## tetragonal CaMnGe in #129
r2SCAN results
density: 4.34 g/cm³
energy above competing phases: -94 meV/atom
cohesive energy: 3.69 eV/atom

## Cu2MnTe3 in P21/m
r2SCAN results
density: 6.36 g/cm³
energy above competing phases: 20 meV/atom
cohesive energy: 3.22 eV/atom
states at Fermi level: 0.39 per eV per atom

## triclinic Cs3MnO3 in #2
r2SCAN+U results
density: 5.02 g/cm³
energy above competing phases: -37 meV/atom

## β-W-type Nb3In
r2SCAN results
density: 8.75 g/cm³
energy above competing phases: 33 meV/atom
cohesive energy: 5.48 eV/atom
states at Fermi level: 1.62 per eV per atom

## hexagonal ZnHf4N3 in #194
r2SCAN results
density: 12.62 g/cm³
energy above competing phases: 60 meV/atom
cohesive energy: 6.68 eV/atom
states at Fermi level: 0.32 per eV per atom

## tetragonal Sc3Zr4Pd4 in #139
r2SCAN results
density: 7.11 g/cm³
energy above competing phases: 42 meV/atom
cohesive energy: 5.25 eV/atom
states at Fermi level: 0.68 per eV per atom

## glassy Ta17Ge8.9Pb6.9O67.2
r2SCAN+rVV10 results
remark: a learned potential made the glass
density: 6.894 g/cm³
Young's modulus: 66.169 GPa
mean coordination of the cations: 5.325
mean bond length: 2.073 Å
formation energy: -2.461 eV/atom

## Hg2PbTe3 in Cmc21
r2SCAN results
density: 7.036 g/cm³
mean distance to the nearest neighbour: 2.874 Å
lattice constant a: 14.09 Å
lattice constant b: 8.872 Å
lattice constant c: 7.486 Å
mean distance from the Pb site to its 4 nearest neighbours: 3.164 Å